First-principles data

Crystal  Space group  Method  Energy above the hull (EAH) [meV atom⁻¹]  Cohesive energy [eV atom⁻¹]  ρ [g/cm^3]
Cs2SiBrCl5  I4mm  r²SCAN+rVV10  15  3.41  3.47